According to DFT (r2SCAN), Al2BFe6 (#225) has a site moments (Fe) of 2.43 μB, a site moments (Al) of -0.14 μB and a site moments (B) of -0.23 μB.

According to r2SCAN+U, Br6CaInPu (#163) has a site moments (Pu) of 4.81 μB.

According to DFT (r2SCAN), CuNi14Ti (#123) has a site moments (Ti) of -0.26 μB.

At the DFT (r2SCAN) level, FePt2Rh3 (#123) shows a site moments (Pt) of 0.22 μB.

According to r2SCAN+U, Ca2VO4 (Pbam) has a site moments (V) of 0.80 μB.

According to DFT (r2SCAN), Ba3IrLiO9Ru (#186) has a site moments (Ru) of 1.30 μB and a site moments (Ir) of -0.98 μB.

According to DFT (r2SCAN), CoZr4 (#87) has a site moments (Co) of 1.53 μB.

According to DFT (r2SCAN), La9N2Sn3 (#164) has a site moments (N) of 0.05 μB.